| compound | space group | case | theory | result | lab value |
|---|---|---|---|---|---|
| Fe3Co3Ni4 | P3m1 | - | PBEsol+DMFT | Sommerfeld constant 120.9 mJ/(mol K²) | - |
| Ti6Ge2Sb | P-62m | - | r2SCAN | energy above the convex hull 81 meV per atom; E_coh 4.83 eV atom⁻¹; density of states at the Fermi level 0.45 per eV per atom; γ_band 9.54 mJ/(mol K²); density 5.95 g/cm³; formation enthalpy with spin-orbit coupling -0.559 eV atom⁻¹ | - |
| Bi2 Cd1 Eu1 | I4/mmm | - | r²SCAN+rVV10 | energy above the convex hull 0.0 meV per atom; E_coh 2.81 eV atom⁻¹; density of states at the Fermi level 0.42 per eV per atom; γ_band 3.92 mJ/(mol K²); density 9.71 g/cm³; formation enthalpy with spin-orbit coupling -0.590 eV atom⁻¹ | - |
| Nb1 Pd1 Si1 | Pnma | ε = +2% along [100], all other strain components zero | PBEsol+DMFT | Sommerfeld constant 4.668 mJ/(mol K²) | - |
| As1 S1 Y2 | R-3m | - | r2SCAN | energy above the convex hull 2 meV per atom; E_coh 5.59 eV atom⁻¹; density of states at the Fermi level 0.30 per eV per atom; γ_band 2.88 mJ/(mol K²); density 5.16 g/cm³ | - |
| Cu3 O3 Sr1 | Cmmm | - | PET-OMat, harmonic, at constant volume, on a structure that the potential relaxed and DFT didn't | harmonic heat capacity at 298 K by a learned potential 152.6 J/(mol K) | - |
| In4 Mg2 Nb1 | I4/mmm | - | r2SCAN | energy above the convex hull 46 meV per atom; E_coh 2.87 eV atom⁻¹; density of states at the Fermi level 0.46 per eV per atom; γ_band 7.56 mJ/(mol K²); density 6.29 g/cm³ | - |
| (101) Al5 Co2 Ni2 Rh1 surface | P4/mmm | 5.6 Å slab | PBEsol+DMFT | Sommerfeld constant 49.21 mJ/(mol K²) | - |
| Pd1 Pt1 | P63/mmc | - | PBEsol+DMFT | Sommerfeld constant 8.596 mJ/(mol K²) | - |
| Ir2 Mg3 Mn1 | Fd-3m | - | r2SCAN | energy above the convex hull 0.0 meV per atom; E_coh 4.21 eV atom⁻¹; density of states at the Fermi level 0.25 per eV per atom; γ_band 3.54 mJ/(mol K²); density 8.37 g/cm³; formation enthalpy with spin-orbit coupling -0.428 eV atom⁻¹ | - |
| BaSr2Cu2 | P4/mbm | - | r2SCAN | energy above the convex hull 102 meV per atom; E_coh 2.64 eV atom⁻¹; density of states at the Fermi level 0.58 per eV per atom; γ_band 6.80 mJ/(mol K²); density 4.41 g/cm³ | - |
| Fe2 Si1 Ti1 | Fm-3m | - | r2SCAN | phonon contribution to the entropy (T = 50 K) 1.2 J/(mol K); phonon contribution to the entropy (T = 100 K) 10.8 J/(mol K); phonon contribution to the entropy (T = 200 K) 45.2 J/(mol K); phonon contribution to the entropy (T = 298 K) 75.6 J/(mol K); phonon contribution to the entropy (T = 600 K) 139.2 J/(mol K); phonon contribution to the entropy (T = 1000 K) 188.8 J/(mol K) | - |
| Ca2Pt4Si3Sb | P-4m2 | - | r2SCAN | energy above the convex hull 87 meV per atom; E_coh 5.24 eV atom⁻¹; density of states at the Fermi level 0.39 per eV per atom; γ_band 9.2 mJ/(mol K²); density 9.47 g/cm³; formation enthalpy with spin-orbit coupling -0.878 eV atom⁻¹ | - |
| Si6 V2 W1 | C222 | - | PET-OMAD-S (machine-learned potential) | lowest zone-center optical phonon frequency (negative if imaginary) 162.0 cm-1; average linear CTE at room temperature 7.769 10⁻⁶/K; Grüneisen constant γ at room temperature 1.611; Cp(300 K) 191.70 J/(mol K); S(298.15 K) 179.64 J/(mol K) | - |
| Al1 B2 Fe6 | Immm | - | r2SCAN | energy above the convex hull 89 meV per atom; E_coh 5.03 eV atom⁻¹; density of states at the Fermi level 0.50 per eV per atom; γ_band 10.53 mJ/(mol K²); density 6.85 g/cm³ | - |
| As1 K1 O6 Te1 | P312 | - | r²SCAN+rVV10, quasi-harmonic to first order, at constant pressure, with the electrons' part, if any | heat capacity at constant pressure at room temperature (r2SCAN) 162.0 J/(mol K) | - |
| Cu1 Ta1 Te3 | Pnma | - | r²SCAN+rVV10 | energy above the convex hull 14 meV per atom; E_coh 4.32 eV atom⁻¹; density of states at the Fermi level 0.13 per eV per atom; γ_band 1.55 mJ/(mol K²); density 7.95 g/cm³; formation enthalpy with spin-orbit coupling -0.319 eV atom⁻¹ | - |
| Mn1 Pt2 Zn1 | I4/mmm | - | r2SCAN | energy above the convex hull 0.0 meV per atom; E_coh 4.71 eV atom⁻¹; density of states at the Fermi level 0.20 per eV per atom; γ_band 1.88 mJ/(mol K²); density 14.67 g/cm³; formation enthalpy with spin-orbit coupling -0.671 eV atom⁻¹ | - |
| Ba1 Mn3 O14 P4 | P21/c | - | r²SCAN+U | phonon contribution to the entropy (T = 50 K) 29 J/(mol K); phonon contribution to the entropy (T = 100 K) 103 J/(mol K); phonon contribution to the entropy (T = 200 K) 262 J/(mol K); phonon contribution to the entropy (T = 298 K) 394 J/(mol K); phonon contribution to the entropy (T = 600 K) 691 J/(mol K); phonon contribution to the entropy (T = 1000 K) 948 J/(mol K) | - |
| Ac3 Ce1 N4 | Pmn21 | - | r2SCAN | energy above the convex hull 22 meV per atom; E_coh 5.58 eV atom⁻¹; density of states at the Fermi level 0.36 per eV per atom; γ_band 6.80 mJ/(mol K²); density 9.00 g/cm³; formation enthalpy with spin-orbit coupling -1.373 eV atom⁻¹ | - |
| rhombohedral Cr2Se3 | R-3 | - | r2SCAN | phonon contribution to the entropy (T = 50 K) 12.5 J/(mol K); phonon contribution to the entropy (T = 100 K) 48.5 J/(mol K); phonon contribution to the entropy (T = 200 K) 113.5 J/(mol K); phonon contribution to the entropy (T = 298 K) 158.5 J/(mol K); phonon contribution to the entropy (T = 600 K) 242.5 J/(mol K); phonon contribution to the entropy (T = 1000 K) 305.5 J/(mol K) | Cr2Se3 (α): standard entropy = 187.7 J/(mol K) (298.15 K, heat capacity calorimetry) |
| Co2 Mg2 Pd1 Sc5 | P4/mbm | - | r2SCAN | energy above the convex hull 92 meV per atom; E_coh 3.98 eV atom⁻¹; density of states at the Fermi level 0.68 per eV per atom; γ_band 16.1 mJ/(mol K²); density 4.23 g/cm³ | - |
| Ba5ZnAl5 | P-6m2 | - | r2SCAN | energy above the convex hull 14 meV per atom; E_coh 2.95 eV atom⁻¹; density of states at the Fermi level 0.51 per eV per atom; γ_band 13.2 mJ/(mol K²); density 4.10 g/cm³ | - |
| Ba4 S1 Se3 | R-3m | - | r²SCAN+rVV10 | phonon contribution to the entropy (T = 50 K) 55.2 J/(mol K); phonon contribution to the entropy (T = 100 K) 148.0 J/(mol K); phonon contribution to the entropy (T = 200 K) 272.0 J/(mol K); phonon contribution to the entropy (T = 298 K) 348.0 J/(mol K); phonon contribution to the entropy (T = 600 K) 486.4 J/(mol K); phonon contribution to the entropy (T = 1000 K) 587.2 J/(mol K) | - |